First-principles data

crystal & symmetry & method & result \\
\hline
tetragonal PtNi$_{2}$MnN & #123 & r2SCAN meta-GGA & unit-cell volume 56.35 Å³; number of atoms in the cell 5 \\
trigonal CsGeSbI$_{6}$ & #149 & DFT (PBEsol) & volume of the conventional unit cell 435.7 Å³; number of formula units Z 1 \\
monoclinic SnMnS$_{4}$ & #10 & r2SCAN+rVV10 & conventional cell volume 124.0 Å³; number of atoms in the cell 6 \\
Sc8ZrTe & Cmc21 & DFT (PBEsol) & volume of the unit cell (Z = 4) 926.8 Å³ \\
cubic SnCuPtMg & #216 & DFT (PBEsol) & unit cell volume (16 atoms) 259.1 Å³; volume per atom 16.19 Å³ \\
tetragonal Yb$_{4}$Ge$_{2}$O & #139 & r2SCAN meta-GGA & volume of the conventional unit cell (Z = 2) 312.8 Å³ \\
trigonal In$_{2}$CaO$_{2}$ & #164 & r2SCAN meta-GGA & cell volume V 171.3 Å³; number of atoms in the cell 10 \\
Ba2SrMn2O8 & R-3m & HSE06 hybrid DFT & cell volume (hexagonal axes, 39 atoms) 589.6 Å³ \\
Na3Mn2NiAs3 & P4/nmm & r2SCAN meta-GGA & volume of the unit cell 352.4 Å³; number of atoms in the cell 18 \\
hexagonal PtRh$_{2}$Mo$_{3}$ & #187 & r2SCAN meta-GGA & conventional cell volume 88.61 Å³; number of formula units Z 1 \\
cesium lithium scandium chloride (Cs$_2$LiScCl$_6$) & Fm-3m & r2SCAN+rVV10 & unit-cell volume 1053 Å³; number of atoms in the cell 40 \\
HfPTe & Immm & DFT (PBEsol) & unit cell volume 260.0 Å³; number of formula units Z 4 \\
MoRhPt & I4mm & r2SCAN meta-GGA & unit cell volume 88.46 Å³; number of atoms in the cell 6 \\
triclinic Ge$_{3}$MoO$_{6}$ & #2 & r2SCAN+U & unit cell volume (Z = 2) 303.8 Å³ \\
trigonal K$_{3}$LuB$_{2}$O$_{6}$ & #164 & r2SCAN meta-GGA & cell volume V 175.4 Å³; number of atoms in the cell 12; volume per atom 14.62 Å³ \\
cubic Ni$_{2}$Ta & #227 & r2SCAN meta-GGA & unit-cell volume 302.7 Å³; number of atoms in the cell 24; volume per atom 12.61 Å³ \\
cubic perovskite SrFeO3 & Pm-3m & r2SCAN+rVV10 & volume of the conventional unit cell (5 atoms) 55.60 Å³ \\
MAX-phase V$_{2}$CGa & - & DFT (PBEsol) & volume of the unit cell (8 atoms) 92.72 Å³ \\
tetragonal Co$_{2}$LiP$_{2}$ & #139 & r2SCAN meta-GGA & unit-cell volume (10 atoms) 122.5 Å³ \\
orthorhombic MnNiCl$_{4}$ & #18 & r2SCAN+U+rVV10 & unit cell volume 245.4 Å³; number of formula units Z 2 \\
hexagonal BiInO$_{2}$ & #194 & r2SCAN+SOC & volume of the unit cell (Z = 2) 134.8 Å³; volume per atom 16.85 Å³ \\
tetragonal Ga$_{3}$CaSi & #107 & MACE-MPA-0 (machine-learned potential) & unit-cell volume 205.8 Å³; number of formula units Z 2 \\
tetragonal Al$_{2}$CO & #115 & MACE-MPA-0 (machine-learned potential) & unit cell volume 45.13 Å³; number of atoms in the cell 4 \\
tetragonal Pd$_{5}$Ni$_{6}$Ge$_{6}$ & #139 & r2SCAN meta-GGA & cell volume 950.0 Å³; number of atoms in the cell 68; volume per atom 13.97 Å³ \\
BaZrSe3 & I4/mcm & DFT (PBEsol) & volume of the conventional unit cell 548.3 Å³; number of atoms in the cell 20; volume per atom 27.41 Å³ \\
tetragonal Cu$_{2}$NiRh$_{3}$ & #99 & r2SCAN meta-GGA & volume of the unit cell 75.37 Å³; number of atoms in the cell 6 \\
orthorhombic YCmZr$_{2}$O$_{7}$ & #74 & r2SCAN meta-GGA & unit cell volume (44 atoms) 593.1 Å³ \\
tetragonal In$_{2}$CuPS$_{2}$ & #119 & r2SCAN meta-GGA & cell volume 272.5 Å³; number of atoms in the cell 12 \\
PdTe5 & C2/m & r2SCAN meta-GGA & unit-cell volume (Z = 2) 358.5 Å³; volume per atom 29.88 Å³ \\
WCo5Al4 & P4/mmm & r2SCAN meta-GGA & volume of the conventional unit cell (10 atoms) 118.0 Å³ \\
triclinic ScAg$_{16}$Y$_{15}$Se$_{32}$ & #1 & HSE06 hybrid DFT & unit-cell volume 1594 Å³; number of atoms in the cell 64; volume per atom 24.91 Å³ \\
K3Ce2HfS6 & C2/m & r2SCAN+rVV10 & unit-cell volume 618.0 Å³; number of formula units Z 2 \\